Simulation summary

Cu5Al2Te7 (space group C2)
functional: r2SCAN+rVV10
Fermi-level DOS including spin-orbit effects: 0.49 per eV per atom

Pt7Au (space group Fm-3m)
functional: r2SCAN
Fermi-level DOS including spin-orbit effects: 1.19 per eV per atom

UAl4 (space group Imma)
functional: r2SCAN
Fermi-level DOS including spin-orbit effects: 0.38 per eV per atom

Hf3Ni7 (space group P-1)
functional: r2SCAN
Fermi-level DOS including spin-orbit effects: 0.60 per eV per atom
E_coh with spin-orbit coupling: 5.47 eV atom⁻¹

Sr3Al2TaO9 (space group P-3m1)
functional: r2SCAN
Fermi-level DOS including spin-orbit effects: 0.22 per eV per atom

Ba2Ag4SnSb3 (space group P-4m2)
functional: r2SCAN+rVV10
Fermi-level DOS including spin-orbit effects: 0.30 per eV per atom

Sc2Ir (space group Fd-3m)
functional: r2SCAN
Fermi-level DOS including spin-orbit effects: 1.15 per eV per atom
E_coh with spin-orbit coupling: 5.59 eV atom⁻¹

W5RuIr4 (space group P4/mmm)
functional: r2SCAN
Fermi-level DOS including spin-orbit effects: 0.53 per eV per atom
E_coh with spin-orbit coupling: 7.18 eV atom⁻¹

Mn2Au3 (space group I4/mmm)
functional: r2SCAN
Fermi-level DOS including spin-orbit effects: 0.27 per eV per atom

VW4Se10 (space group R3m)
functional: r2SCAN+rVV10
Fermi-level DOS including spin-orbit effects: 0.06 per eV per atom

Mg6Ir2Pt (space group P-3m1)
functional: r2SCAN
Fermi-level DOS including spin-orbit effects: 0.21 per eV per atom
E_coh with spin-orbit coupling: 3.56 eV atom⁻¹

La2PdSn2 (space group C2/m)
functional: r2SCAN
Fermi-level DOS including spin-orbit effects: 0.59 per eV per atom